{"compound": "HfRh₄Y₃", "space_group": "No. 123", "method": "r2SCAN", "computed electronic band gap Eg with SOC included [eV]": 0.00}
{"compound": "AuSr", "space_group": "No. 62", "method": "r2SCAN", "computed electronic band gap Eg with SOC included [eV]": 0.00}
{"compound": "CoHf₂Ir", "space_group": "No. 123", "method": "r2SCAN", "computed electronic band gap Eg with SOC included [eV]": 0.00}
{"compound": "GaSb₀.₁₁₁As₀.₈₈₉", "space_group": "No. 216", "system": "random-alloy phase", "method": "HSE06", "computed electronic band gap Eg with SOC included [eV]": 1.15, "computed bowing parameter b of the energy gap [eV]": 1.20}
{"compound": "In₀.₇₅₄Ga₀.₂₄₆P", "space_group": "No. 216", "system": "random-alloy phase", "method": "HSE06", "computed electronic band gap Eg with SOC included [eV]": 1.63, "computed bowing parameter b of the energy gap [eV]": 0.61}
{"compound": "Ba₂Hg", "space_group": "No. 139", "method": "r2SCAN+rVV10", "computed electronic band gap Eg with SOC included [eV]": 0.00}
{"compound": "CHf₄O", "space_group": "No. 14", "method": "r2SCAN", "computed electronic band gap Eg with SOC included [eV]": 0.00}
{"compound": "Rh₄TaZn₃", "space_group": "No. 123", "method": "r2SCAN", "computed electronic band gap Eg with SOC included [eV]": 0.00}